First-principles data

According to HSE12s, cubic Ti$_5$Rh$_3$ [Im-3m] has a calculated band gap of 0.00 eV.
According to DFT-r2SCAN, CrNi9Al2 [P4/mmm] has an unscreened intraband plasma energy of 2.77 eV, a minimum unscreened ħω_p over polarizations of 2.13 eV, a lowest plasmon energy ħω_pl of 13.21 eV, a −ε$_1$/ε$_2$ at 633 nm of 0.46, a solar absorptance at zero transmittance of 32 % and a daylight transmission at 10 nm thickness of 17 %.
At the DFT-r2SCAN level, La2NiPt3In2 [P3m1] shows a modulus of rigidity (G) of 32.0 GPa, a Young's modulus of 84.6 GPa, a Poisson coefficient of 0.32, a D$_{calc}$ of 11 g/cc, a hydrostatic bulk modulus of 74.3 GPa and a universal elastic anisotropy (A$_U$) of 0.37.
According to PBE0, orthorhombic CsNaLiAlO$_3$ [Ama2] has a calculated minimum direct band gap of 5.77 eV and a D$_{calc}$ of 3.88 g/cc.
At the DFT-r2SCAN level, Hf2Mn3Ir [R-3m] shows a heat of formation of -0.49 eV/atom.
At the DFT-r2SCAN level, cubic ScPdBe$_2$ (311) [Fm-3m] shows an E$_{vac}$ − E$_F$ of 3.75 eV.
According to DFT-r2SCAN, tetragonal TaRuPt$_2$ [P4/mmm] (remark: metallic, and in good metals electrons carry most of the heat) has a bulk-to-shear modulus ratio of 1.93, a longitudinal sound velocity of 5.23 km s⁻¹, a transverse speed of sound of 2.90 km s⁻¹, a v$_m$ of 3.23 km s⁻¹, a Θ$_D$ of 388 K and a glass limit of κ$_{lat}$ of 1.0 W m-1 K-1.
According to DFT-r2SCAN, orthorhombic SmRhIn$_2$ [Cmcm] has a modulus of rigidity (G) of 29.9 GPa, a Young's modulus of 81.1 GPa, a Poisson coefficient of 0.36, a D$_{calc}$ of 9.07 g/cc, a hydrostatic bulk modulus of 92.9 GPa and a universal elastic anisotropy (A$_U$) of 2.4.
At the r2SCAN+rVV10 with HSE06 band edges level, interstitial Fe in zinc-blende GaSb [F-43m] (in the growth that favours it most) (remark: further charges may be stable) shows an energy of formation for net charge +3 with the electron chemical potential at the VBM of 2.75 eV, an energy of formation for net charge +2 with the electron chemical potential at the VBM of 2.14 eV, an energy of formation for net charge +1 with the electron chemical potential at the VBM of 1.90 eV, an energy of formation for net charge 0 with the electron chemical potential at the VBM of 2.54 eV, an energy of formation for net charge -1 with the electron chemical potential at the VBM of 4.08 eV and an energy of formation for net charge -2 with the electron chemical potential at the VBM of 5.26 eV.
At the r2SCAN+rVV10, averaged at 300 K level, orthorhombic Bi$_2$SiO$_5$ [Cmc2$_1$] shows an average hole effective mass of 1.51 mₑ.
At the HSE06 with spin–orbit coupling level, conduction electrons in monoclinic Ba$_2$Cu$_2$O$_3$ [C2/m] shows a maximum PF/τ at 300 K of 23 ×10¹⁰ W/(m K² s), a maximum PF/τ at 600 K of 41 ×10¹⁰ W/(m K² s) and a maximum PF/τ at 900 K of 51 ×10¹⁰ W/(m K² s).
According to r2SCAN+rVV10, monoclinic Pb$_2$HgO$_2$Cl$_2$ [C2/m] (300 K) has a lattice contribution to the thermal conductivity of 0.99 W m-1 K-1, a lattice thermal conductivity κ$_{pure}$ of isotopically pure material of 0.99 W m-1 K-1, a lattice thermal conductivity at a grain size of 100 nm of 0.87 W m-1 K-1, a thermal diffusivity due to phonons of 0.56 mm²/s, an isochoric heat capacity per unit volume of 1.76 MJ/(m³ K) and a heat-capacity-weighted anharmonic phonon linewidth as a percentage of frequency of 5.8.